Calculated properties

tetragonal Al₂GeS in I-42d, No. 122 by AFQMC on cohesion (with the RPA's size correction) -> AFQMC atomization energy per atom 4.08 eV per atom, fraction of the cohesive energy due to electron correlation 38 %
cubic BaMgO₆SrTe in F-43m, No. 216 by AFQMC on cohesion (with the RPA's size correction) -> AFQMC atomization energy per atom 4.98 eV per atom, fraction of the cohesive energy due to electron correlation 42.7 %
orthorhombic GaNOZn in Pmc2₁, No. 26 by AFQMC on cohesion (with the RPA's size correction) -> AFQMC atomization energy per atom 4.114 eV per atom, fraction of the cohesive energy due to electron correlation 45 %